First-principles data

Compound, Space group, Theory, Conventional cell volume [Å³], Number of formula units Z
orthorhombic Zr2Co2Au, Immm, PBEsol, 159.0, 2